DFT results

| Formula | Space group | Functional | Result |
|---|---|---|---|
| C16H20FeLiN | P-1 | r²SCAN+rVV10 shifted to the HSE06 gap | refractive index at 27° from [001] at a wavelength of 589 nm 1.72; refractive index at 589 nm in a direction 19° from the b axis 1.74; index of refraction at 30° to the a-axis for a wavelength of 589 nm 1.84 |
| Be2MnBr6 | Ibam, No. 72 | r²SCAN+U+rVV10 shifted to the HSE06 gap | refractive index at 589 nm for light polarized along a 1.86; refractive index along the b axis at 589 nm 1.83; refractive index at 589 nm for light polarized along c 1.83 |
| Ni2VBO6 | Pnma, No. 62 | r²SCAN+U shifted to the HSE06 gap | refractive index at 589 nm for light polarized along a 2.33; refractive index along the b axis at 589 nm 2.60; refractive index at 589 nm for light polarized along c 2.51 |
| AlIrCl6 | C2, No. 5 | r²SCAN+rVV10 shifted to the HSE06 gap | index of refraction at 589 nm for light polarized perpendicular to the ab-plane 1.95; refractive index at 589 nm for light polarized along a 2.05; refractive index along the b axis at 589 nm 2.06 |
| Li2CeMgSe4 | P2/m, No. 10 | r²SCAN shifted to the HSE06 gap | index of refraction at 34° to the a-axis for a wavelength of 589 nm 3.05; refractive index along the b axis at 589 nm 3.11; refractive index at 15° from [001] at a wavelength of 589 nm 3.51 |
| Na2Sr3NpO6 | C2/m, No. 12 | r²SCAN shifted to the HSE06 gap | refractive index along the b axis at 589 nm 1.82; index of refraction at 3° to the a-axis for a wavelength of 589 nm 1.83; refractive index at 589 nm for light polarized nearly perpendicular to the ab plane 1.87 |
| Ag2ZnSnCl6 | R3 | r²SCAN shifted to the HSE06 gap | refractive index at 589 nm (E ⊥ c) 2.12; refractive index at 589 nm for light polarized along c 2.10 |
| LiTl2AgTe4 | I-4 | r²SCAN shifted to the HSE06 gap with spin–orbit coupling | refractive index at 589 nm (E ⊥ c) 3.08; refractive index at 589 nm for light polarized along c 3.07 |